Calculated properties

Within r2SCAN, La$_3$CoSn$_7$ in Amm2, no. 38 is found to have a real part of the dielectric constant at a wavelength of 633 nm of -2.6 and an imaginary permittivity ε″ at 633 nm of 25.
CuIn$_3$ in Pnma, no. 62 was studied in r2SCAN, where its real part of the dielectric constant at a wavelength of 633 nm equals -39 and its imaginary permittivity ε″ at 633 nm equals 20.
Within r2SCAN, HfZn$_2$ in P$\bar{6}$2m, no. 189 is found to have a real part of the dielectric constant at a wavelength of 633 nm of 4.0 and an imaginary permittivity ε″ at 633 nm of 26.
BaY$_2$Ga$_6$ in P6/mmm, no. 191 was studied in r2SCAN, where its real part of the dielectric constant at a wavelength of 633 nm equals -0.78 and its imaginary permittivity ε″ at 633 nm equals 14.